{"formula": "Sr3Mg4Y", "sg": "P4/mmm", "xc": "PBEsol", "mean atomic volume [Å³ per atom]": 32.7}
{"formula": "Ru–InAs(110) interface", "xc": "r²SCAN with HSE06 band edges", "remark": "this method failed a lab check: a barrier's change between two contacts on one III–V crystal; this method failed a lab check: a barrier's change between two nitrides or other such compounds on Si or Ge", "barrier height ΦBn [eV]": -0.631, "barrier height ΦBp [eV]": 0.881}